{"compound": "LaAu", "space_group": "Cmcm", "system": "(010) surface", "method": "r²SCAN", "remark": "on (010), N next to La, H to Au and La", "r2SCAN NH₃* dissociation barrier [eV]": 0.76, "r²SCAN transition state energy for dissociative chemisorption of NH₃ [eV]": -0.039}